DFT results

orthorhombic FeNi in Pmma, orthorhombic | mBEEF | total magnetic moment 3.53 μB per formula unit
Mg8In7WF40 in C2 | r2SCAN meta-GGA (remark: the magnetic order is undecided) | net moment m per formula unit 3.00 μ_B
tetragonal SrMnSi in P4/nmm, tetragonal | r2SCAN meta-GGA | total magnetic moment 0.00 μB/formula unit
orthorhombic Na$_{2}$RhH$_{5}$ in Fmm2, orthorhombic | r2SCAN meta-GGA | net magnetic moment 0.00 μB/formula unit
Ba2CoZnO2S2 in P3m1 | DFT (PBEsol) (remark: another spin order may be lower) | magnetic moment 3.00 μB per formula unit
rhombohedral AlCrO$_{3}$ in R-3, rhombohedral | r²SCAN+U | total magnetic moment 0.00 μB per formula unit
1T-vanadium(II) chloride | BLYP (remark: it relaxed far from the starting structure; in its own antiferromagnetic order) | net moment m per formula unit 0.00 μ_B
Cs2UI4Br2 in I4/mmm, no. 139 | r²SCAN+rVV10 | net magnetisation 0.00 μB per formula unit
LaMnCrIr2As12 in P-1 | DFT (PBE) (remark: another spin order may be lower) | magnetic moment 1.99 μB/formula unit
orthorhombic LaCrS$_{3}$ in Pnma, orthorhombic | r2SCAN meta-GGA | net moment m per formula unit 0.00 μ_B
tetragonal CaCo$_{2}$Si$_{2}$ in I4/mmm, tetragonal | r²SCAN+rVV10 | total magnetic moment 0.00 μB per formula unit
trigonal VMo$_{3}$S$_{2}$Se$_{6}$ in P3m1, trigonal | HSE06+D3(BJ) (remark: another spin order may be lower) | magnetic moment per formula unit 1.00 μB
orthorhombic CdVO$_{3}$Cl in Pnma, orthorhombic | r²SCAN+rVV10 | net moment 0.00 μB/formula unit
trigonal K$_{2}$BaO$_{2}$ in P-3m1, trigonal | r²SCAN+rVV10 | total spin moment per formula unit 0.00 μB
orthorhombic CaIrSn$_{2}$ in Cmcm, orthorhombic | r2SCAN meta-GGA | magnetic moment 0.00 μB per formula unit
Cu2CdSiTeS3 in Cm | HSE06 hybrid DFT | magnetic moment per formula unit 0.00 μB
triclinic Y$_{2}$BiNiO$_{6}$ in P-1, triclinic | r²SCAN+U+rVV10 (remark: the magnetic order is undecided) | net magnetisation 1.9 μB per formula unit
CsLiF2 in Ima2 | r2SCAN meta-GGA | magnetic moment per formula unit 0.00 μB
tetragonal UNi$_{2}$Ge$_{2}$ in I4/mmm, tetragonal | DFT (PBEsol) | total spin moment 0.00 μB/formula unit
tetragonal MnFe$_{6}$Pt in P4/mmm, tetragonal | DFT (PBE) (remark: another spin order may be lower) | magnetic moment per formula unit 16.76 μB
tetragonal Sr$_{2}$N$_{3}$H in I4$_{1}$md, tetragonal | r2SCAN meta-GGA | magnetic moment 0.00 μB/formula unit
trigonal ScHfSbO$_{6}$ in P312, trigonal | r2SCAN meta-GGA | total magnetic moment per formula unit 0.00 μB
trigonal WMoCo$_{8}$Al$_{2}$ in P3m1, trigonal | HSE06 hybrid DFT (remark: another spin order may be lower) | magnetic moment per formula unit 16.85 μB
tetragonal Ag$_{2}$MnSnSe$_{4}$ in I-42m, tetragonal | DFT (PBEsol) (remark: other calculations of this phase find no net moment) | net moment m per formula unit 4.80 μ_B
trigonal Hf$_{2}$ZrTaFe$_{8}$ in P3m1, trigonal | r2SCAN meta-GGA | magnetic moment per formula unit 15.27 μB
K2PuBr4Cl2 in C2/m | r²SCAN+rVV10 | magnetic moment 4.00 μB per formula unit
tetragonal Mn$_{2}$InAl in P4/mmm, tetragonal | HSE06 hybrid DFT (remark: doubtful: the cells may differ in a second way, such as a distortion that only some of them made, so their differences needn't come from the stated change; another spin order may be lower) | total spin moment per formula unit 6.96 μB
triclinic BaSbO$_{2}$(OH)$_{3}$ in P-1, triclinic | r²SCAN+rVV10 | net magnetic moment 0.00 μB per formula unit
triclinic PbCuF$_{6}$ in P-1, triclinic | r2SCAN meta-GGA | total spin moment 1.00 μB per formula unit
orthorhombic Rb$_{3}$Fe$_{2}$O$_{4}$ in Fdd2, orthorhombic | r2SCAN meta-GGA (remark: another spin order may be lower) | net moment per formula unit 9.0 μB
Li2Ni31O32 in P-3m1 | r²SCAN+U | total magnetic moment per formula unit 2.00 μB
trigonal KGdCu$_{2}$P$_{2}$ in P-3m1, trigonal | r2SCAN meta-GGA (remark: the magnetic order is undecided) | net moment per formula unit 7.04 μB